Calculated properties

Within r²SCAN+SOC, A15 Mo$_3$Pt is found to have an electronic DOS in a window of about ±0.4 eV centered on the Fermi energy of 0.972 states/eV per atom. Within HSE06+SOC, electron carriers in Mg$_2$O$_{14}$Sb$_3$Y$_3$ (R$\bar{3}$m, #166) is found to have a Seebeck coefficient α for a doping density of 1e+18/cm³ at 900 K of -521 uV/K, a Seebeck coefficient α for a doping density of 1e+19/cm³ at 900 K of -325 uV/K and a Seebeck coefficient α for a doping density of 1e+20/cm³ at 900 K of -146 uV/K.